First-principles data

Within r2SCAN meta-GGA, Ba2MgAu3Sn4 in P-4m2 is found to have a N(EF) with SOC of 0.36 per eV per atom.
Fe4Co5 in I4/mmm was studied in r2SCAN meta-GGA, where its G equals 121 GPa and its tensile modulus equals 303 GPa.
Within r2SCAN+rVV10, ordered Rb0.5K0.5ZnSb in P-3m1 is found to have a G of 21.6 GPa, a tensile modulus of 52.2 GPa, a Poisson's ratio of 0.21, a density of 4.36 g/cm3, a hydrostatic bulk modulus of 26.1 GPa and a universal anisotropy of 1.3.
Within r2SCAN shifted to the HSE06 gap, CsReF6 in R-3 is found to have a theoretical E_onset − Eg of 0.02 eV, a photon energy at which the direct absorption coefficient reaches 10 μm⁻¹ of 2.06 eV, an absorption coefficient at 589 nm from direct transitions of 9.3 per μm and a photovoltaic efficiency limit of a 0.5 μm film from direct optical transitions of 4.6 %.
Pt2AuB2 in I4/mmm was studied in r2SCAN meta-GGA, where its formation enthalpy equals -0.16 eV per atom.
Within rSCAN, Cs2TlRhCl6 in Fm-3m is found to have an electron band mass of 0.47 mₑ.
Y3AlO in Pm-3m was studied in PET-OMAD-S (machine-learned potential), where its incompressibility equals 83 GPa.
Within r2SCAN meta-GGA, Ni2Ir in Cmcm is found to have a ρ × λ (worst axis) of 10.4 ×10⁻¹⁶ Ω m² and a spin polarisation of the current of -4 %.